| formula | space group | system | method | remark | result |
|---|---|---|---|---|---|
| cubic Ti6IrPt intermetallic | Pm-3, #200 | - | r²SCAN | - | small-sphere absorption in water over the 400–700 nm range 17 μm²/μm³; small-sphere absorption in water over the 700–1350 nm range 3.5 μm²/μm³ |
| MgIrIn | Pmmm | - | r²SCAN | - | average partial charge on magnesium by Bader partitioning 1.54 e; average partial charge on iridium by Bader partitioning -1.97 e; average partial charge on indium by Bader partitioning 0.43 e |
| amorphous Zn-Ge-W-In-O (cation ratio Zn:Ge:W:In = 44:30:20:6) | - | - | r²SCAN+rVV10 | a learned potential made the glass | mean Z*_Ge 3.48 e; mean Z*_In 3.37 e; mean Z*_O -1.87 e; mean Z*_W 4.93 e; mean Z*_Zn 2.27 e |
| TiRuAuPt | Pmmm | - | MACE-MPA-0 (machine-learned potential) | - | average volume per atom 15.4 Å³ per atom |
| triclinic barium molybdenum nitride Ba5Mo2N7 | P-1, #2 | - | r²SCAN | - | average volume per atom 20.4 Å³ per atom |
| RuBr3 | C2/m | - | rVV10 | - | minimum optical phonon frequency ω_min at the Γ point (imaginary modes negative) 43.12 cm-1 |
| tetragonal Rh5Cu intermetallic | P4/mmm, #123 | - | r²SCAN | - | E_form 0.04 eV per atom |
| P4/nmm LaCuOS(001) on Fmmm Rb2P3(011) | - | - | r²SCAN+rVV10 with HSE06 band edges | - | VBO (LaCuOS − Rb2P3) -0.60 eV; CBO (LaCuOS − Rb2P3) 0.90 eV |
| tetragonal CsK2AsO4(100) surface | I-42m, #121 | film 9.6 angstroms in thickness | HSE | - | avg. NN distance rNN 2.082 Å; slab thickness between the outermost nuclei 8.030 Å; minimum interatomic distance 1.681 Å |
| alpha-BaCu2Se2 | - | substitutional La impurity at the Ba site (La_Ba), at the allowed chemical potentials that minimize its formation energy | r²SCAN with HSE06 band edges | further charges may be stable | E_f(q = +1, EF = E_VBM) 0.38 eV; E_f(q = -1, EF = E_VBM) 4.14 eV |
| trigonal TiSn3SSe7 | P3m1, #156 | +1.5% biaxial (0001) strain at constant perpendicular cell length | rVV10 | - | strain-induced change in total energy 4.430 meV/atom; half-trace of the in-plane stress tensor (compression negative) 1.789 GPa |
| hexagonal gold indium germanide AuIn6Ge2 | P-62m, #189 | - | r²SCAN | - | imaginary part of the interband dielectric function at 0.5 eV 127; imaginary part of the interband dielectric function at 0.75 eV 109; imaginary part of the interband dielectric function at 1 eV 78; imaginary part of the interband dielectric function at 1.25 eV 67; imaginary part of the interband dielectric function at 1.5 eV 56; imaginary part of the interband dielectric function at 2 eV 30 |
| Sc2ZrPd3 | P4/mmm | (110) surface, 9.1 Å film | EV93 | - | average DOS within approximately ±0.2 eV of the Fermi level 0.869 states/eV per atom |
| rhodium (111)/lanthanum aluminate (10−14) interface | - | - | r²SCAN+rVV10 | - | interfacial spacing d 1.96 Å |
| hexagonal LaAlGe (lanthanum aluminum germanide) | P6_3/mmc, #194 | - | r²SCAN | - | wavelength of the reflectance dip 510 nm; dip reflectivity R_dip 39 % |
| bixbyite indium oxide | Ia-3, #206 | substitutional Mg impurity at the In site neighboring a substitutional Ge impurity at the In site (Mg_In–Ge_In) | HSE | - | defect magnetic moment μ in the q = +1 state 1 μ_B; defect magnetic moment μ in the q = 0 state 0 μ_B |
| In2CrTiF8 | P-1 | - | r²SCAN+U+rVV10 | - | [101]-direction electron mass 1.7 m₀; me* at 7° from [10−1] 7.2 m₀; electron effective mass m* along a direction tilted 5° from the reciprocal axis b* 30 m₀ |
| orthorhombic Ag2MnSbSe4 | Pmn2_1, #31 | - | r²SCAN+rVV10 | - | E_form -0.28 eV per atom |
| RbDyS2 (0001)/trigonal lanthanum oxide (0001) heterojunction | - | - | r²SCAN+rVV10 with HSE06 band edges | 4f levels left out | VBO (RbDyS2 − La2O3) 4.15 eV; CBO (RbDyS2 − La2O3) 2.02 eV |
| tetragonal yttrium palladium telluride Y5PdTe4(110) surface | I4/m, #87 | film 13.4 angstroms in thickness | r²SCAN | - | average DOS within approximately ±0.2 eV of the Fermi level 0.729 states/eV per atom |
| Y3Mg2Ag | P4/mmm | - | r²SCAN | - | second-order elastic constant C11 75.1 GPa; second-order elastic constant C12 41.0 GPa; second-order elastic constant C13 40.4 GPa; second-order elastic constant C33 62.2 GPa; second-order elastic constant C44 37.0 GPa; second-order elastic constant C66 39.1 GPa |
| trigonal In6AsP5 | P31m, #157 | sheared by +1.5% between the [11-20] and [1-100] axes | r²SCAN | - | strain-induced change in total energy 0.605 meV/atom; shear component of the stress tensor 0.498 GPa |
| rhombohedral LaSc(BO3)2 | R-3, #148 | - | r²SCAN | - | second-order elastic constant C15 -20.0 GPa |
| rhombohedral ZnGaAsS | R3m, #160 | gap: own, wavelength: 589, thickness: 500 | r²SCAN with independent particles and r²SCANh's gap, at long wavelengths | - | long-wavelength refractive index (IPA) 2.72; independent-particle birefringence Δn in the long-wavelength limit 0.087 |